Ag2BaSiS3Se [Cm, monoclinic] | HSE06 | unit cell volume (16 atoms): 385.3 Å³